First-principles data

[DFT-PBEsol] Ca2Cd3ZnO6 [C2]: volume = 19.1 Å^3/atom
[DFT (r2SCAN)] SrW5Ge3 [Pmma, no. 51]: volume = 18.8 Å^3/atom